Simulation summary

crystal & symmetry & functional & result \\
\hline
rhombohedral BaLaTe$_2$ & R$\bar{3}$m & DFT-PBEsol & conventional cell volume (hexagonal axes) 437.1 Å³; number of formula units Z 3 \\
Ti$_2$CS MAX phase & - & DFT (r2SCAN) & conventional cell volume (8 atoms) 99.68 Å³ \\
monoclinic InAl$_2$NAs$_2$ & Cm & r2SCAN+SOC & conventional cell volume (Z = 2) 232.0 Å³ \\
trigonal SrAs$_2$O$_6$ & P$\bar{3}$1m & PET-MAD-S 1.6 (machine-learned potential) & conventional cell volume 112.2 Å³; number of atoms in the cell 9; volume per atom 12.47 Å³ \\
tetragonal CaAg$_2$Bi$_2$ & P4/nmm & r2SCAN+rVV10 & conventional cell volume (Z = 2) 270.1 Å³ \\
monoclinic In$_4$N$_2$PAs & Cm & DFT (r2SCAN) & conventional cell volume 335.3 Å³; number of formula units Z 2 \\
monoclinic CaThNb$_2$O$_8$ & C2 & DFT (r2SCAN) & conventional cell volume 313.0 Å³; number of atoms in the cell 24 \\
tetragonal PrNd$_4$N$_5$ & I4 & DFT (r2SCAN) & conventional cell volume 345.4 Å³; number of formula units Z 2; volume per atom 17.27 Å³ \\